Calculated properties

Calculations on H8PNF2 (F-43m) with r²SCAN yield a conventional cell volume of 365.2 Å³, a number of formula units Z of 4 and a volume per atom of 7.608 Å³.
With SevenNet-0 (machine-learned potential), we obtain for AuFeOTe (Cmme) a conventional cell volume (16 atoms) of 347.0 Å³.
Calculations on Cs2TcICl5 (I4mm) with r2SCAN+rVV10 yield a volume of the conventional unit cell of 568.1 Å³, a number of formula units Z of 2 and a volume per atom of 31.56 Å³.
Calculations on the Ti-Os-Ir-In compound TiOsIrIn (F-43m) with r²SCAN yield a unit cell volume (Z = 4) of 250.6 Å³ and a volume per atom of 15.66 Å³.
Calculations on the Mg-Pt-Al compound MgPt5Al2 (I4/mmm) with GGA-PBEsol yield a volume of the unit cell (Z = 2) of 234.6 Å³.
With r²SCAN, we obtain for the Li-Zr-Ni-Ga compound LiZrNiGa (F-43m) a unit cell volume (Z = 4) of 224.5 Å³ and a volume per atom of 14.03 Å³.
Calculations on the titanium hafnium vanadium nitride Ti2HfVN4 (R3m) with GFN1-xTB (tight binding) (remark: doubtful: it relaxed to a cell whose proportions differ from the given one's by over 8%) yield a conventional cell volume (hexagonal axes) of 213.7 Å³ and a number of atoms in the cell of 24.
With MACE-MPA-0 (machine-learned potential), we obtain for the calcium copper gold oxide Ca2CuAuO4 (P4/mmm) a unit cell volume of 115.0 Å³ and a number of atoms in the cell of 8.
Calculations on the tantalum iridium boride Ta3IrB6 (Pmmn) with GGA-PBE yield a unit cell volume of 197.2 Å³ and a number of atoms in the cell of 20.
Calculations on Ga4Al3InAs6Bi2 (Cm) with GFN1-xTB (tight binding) yield a unit cell volume of 833.9 Å³, a number of formula units Z of 2 and a volume per atom of 26.06 Å³.
Calculations on SnReS4 (P3m1) with rev-vdW-DF2 yield a conventional cell volume of 123.3 Å³ and a number of atoms in the cell of 6.
Calculations on the Pd-Au-Al compound Pd7AuAl8 (Cm) with GGA-PBEsol yield a volume of the unit cell of 490.5 Å³ and a number of formula units Z of 2.
Calculations on the Fe-Pt-Pd compound Fe2Pt3Pd7 (C2/m) with MACE-MPA-0 (machine-learned potential) yield a unit cell volume (Z = 2) of 361.4 Å³.
With r²SCAN, we obtain for the palladium nickel antimonide Pd3NiSb8 (R-3) a unit cell volume (hexagonal axes, Z = 3) of 809.4 Å³.
Calculations on the lithium yttrium scandium selenide Li2YScSe4 (P2/m) with r2SCAN+D3(BJ)-ATM yield a unit cell volume (8 atoms) of 171.9 Å³.
Calculations on Hf4S6SeTe (P3m1) with rev-vdW-DF2 yield a unit cell volume of 278.4 Å³ and a number of formula units Z of 1.